We ran MACE-MPA-0 (machine-learned potential) on Cu₄Rh₅ [I4/mmm] and found that its unit cell volume (18 atoms) is 240.0 Å³.

When La₃O₁₂ScSn₂Sr₂ [R3] is calculated with r2SCAN meta-GGA, the unit cell volume (hexagonal axes) is 883.5 Å³ and the number of atoms in the cell is 60.